Computed values

Compound & Space group & Method & Result \\
\hline
PdH2S4O14 & P21/c & r2SCAN+rVV10 and HSE06 & highest infrared-active longitudinal optical mode frequency 3072 cm-1 \\
Ti$_2$YO$_5$ & Pmn2$_1$ & r2SCAN+U & modulus of rigidity 51 GPa; Young's modulus E 131 GPa \\
Ga$_2$ZnSiAs$_4$ & I$\bar{4}$2m & r2SCAN & incompressibility 75 GPa \\
Ca$_2$SrCl$_6$ & P$\bar{3}$1m & r2SCAN+rVV10 & volume per atom 28.9 Å³/atom \\